## PbUO<sub>2</sub>(SeO<sub>3</sub>)<sub>2</sub> (Pmc2<sub>1</sub>)
r2SCAN meta-GGA results
energy above hull (E<sub>hull</sub>): 0.0 meV/atom
cohesive energy (E<sub>coh</sub>): 4.78 eV per atom
calculated density: 5.98 g/cm³
E<sub>form</sub> (SOC): -1.755 eV per atom

## C9H9N3O2S2 (P-1)
r2SCAN+rVV10 results
energy above hull (E<sub>hull</sub>): 266 meV/atom
cohesive energy (E<sub>coh</sub>): 4.79 eV per atom
calculated density: 1.67 g/cm³

## NaBe2GaCl6 (C2/c)
r2SCAN meta-GGA results
energy above hull (E<sub>hull</sub>): 63 meV/atom
cohesive energy (E<sub>coh</sub>): 3.47 eV per atom
calculated density: 2.37 g/cm³

## Zn<sub>2</sub>MnTe<sub>3</sub> (P3m1)
r2SCAN+rVV10 results
energy above hull (E<sub>hull</sub>): 18 meV/atom
cohesive energy (E<sub>coh</sub>): 2.92 eV per atom
calculated density: 5.42 g/cm³
E<sub>form</sub> (SOC): -0.518 eV per atom

## Cu<sub>2</sub>CdSiSeS<sub>3</sub> (Cm)
r2SCAN meta-GGA results
energy above hull (E<sub>hull</sub>): 14 meV/atom
cohesive energy (E<sub>coh</sub>): 3.71 eV per atom
calculated density: 4.63 g/cm³

## CsBi<sub>2</sub>S<sub>4</sub> (P-1)
r2SCAN+rVV10 results
energy above hull (E<sub>hull</sub>): 27 meV/atom
cohesive energy (E<sub>coh</sub>): 3.29 eV per atom
calculated density: 5.54 g/cm³
E<sub>form</sub> (SOC): -0.607 eV per atom

## PmP3O9 (Cc)
r2SCAN meta-GGA results
remark: 4f levels left out
energy above hull (E<sub>hull</sub>): 24 meV/atom
calculated density: 3.15 g/cm³

## Bi<sub>5</sub>MnFe<sub>4</sub>O<sub>15</sub> (P1)
r2SCAN+U results
energy above hull (E<sub>hull</sub>): 16 meV/atom
calculated density: 8.28 g/cm³
E<sub>form</sub> (SOC): -1.462 eV per atom

## Ag2Sc2NpSe6 (C2/m)
r2SCAN+rVV10 results
energy above hull (E<sub>hull</sub>): 39 meV/atom
cohesive energy (E<sub>coh</sub>): 4.61 eV per atom
calculated density: 6.30 g/cm³
E<sub>form</sub> (SOC): -1.338 eV per atom

## Tl<sub>3</sub>La<sub>3</sub>ZrS<sub>8</sub> (R-3m)
r2SCAN+rVV10 results
energy above hull (E<sub>hull</sub>): 63 meV/atom
cohesive energy (E<sub>coh</sub>): 5.09 eV per atom
calculated density: 5.21 g/cm³
E<sub>form</sub> (SOC): -1.701 eV per atom

## Cs3AcAs2O6 (P-3m1)
r2SCAN meta-GGA results
energy above hull (E<sub>hull</sub>): 0.0 meV/atom
cohesive energy (E<sub>coh</sub>): 4.52 eV per atom
calculated density: 5.32 g/cm³
E<sub>form</sub> (SOC): -2.155 eV per atom

## ZnMoO4 (P2/c)
r2SCAN meta-GGA results
energy above hull (E<sub>hull</sub>): 0.0 meV/atom
cohesive energy (E<sub>coh</sub>): 5.06 eV per atom
calculated density: 5.72 g/cm³
expt.: ZnMoO4 (P-1): density = 4.34 g/cm³